DFT results

Compound; Symmetry; Functional; Cell volume V (hexagonal axes) [Å³]; Number of formula units Z
Sn2NaAs2; #166; DFT-r2SCAN; 388.8; 3